DFT results

Within r2SCAN meta-GGA, NiRu2 [Cmcm] is found to have a bare conduction-electron plasma energy E$_p$ of 4.57 eV, a minimum unscreened plasma energy over polarizations of 3.89 eV, a lowest plasmon energy of 9.84 eV, a negative of the ratio of the real to the imaginary part of the permittivity at 633 nm of 0.32, a solar absorptance of an opaque sample of 27 % and a light transmittance τ$_v$ of a 10 nm layer of 7 %.